BaPdO2 in Cmcm, at 600 K by r2SCAN → median mean free path (MFP) of heat-conducting phonons 8.6 nm, median heat-carrier speed 2.4 km/s, median lifetime of heat-carrying phonons 4.1 ps
TiVO4 in Cm, absolute temperature 600 K by r2SCAN+U → median mean free path (MFP) of heat-conducting phonons 12 nm, median heat-carrier speed 3.8 km/s, median lifetime of heat-carrying phonons 2.5 ps
CsLuS2 in R-3m, absolute temperature 600 K by r2SCAN+rVV10 → median mean free path (MFP) of heat-conducting phonons 13 nm, median heat-carrier speed 2.0 km/s, median lifetime of heat-carrying phonons 6.0 ps
TbMoB4 in Pbam, absolute temperature 600 K by r2SCAN → median mean free path (MFP) of heat-conducting phonons 87 nm, median heat-carrier speed 4.3 km/s, median lifetime of heat-carrying phonons 19 ps